Simulation summary

- BaV10O17 (C2/c): r2SCAN+U, quasi-harmonic to first order average linear thermal expansion coefficient at room temperature (r2SCAN+U) 6.3 ×10⁻⁶ K⁻¹, average linear CTE (300–1000 K, r2SCAN+U) 7.6 ×10⁻⁶ K⁻¹, thermodynamic Grüneisen parameter at room temperature from r2SCAN with a Hubbard U correction 1.134, r2SCAN+U thermal pressure coefficient at room temperature 3.25 MPa/K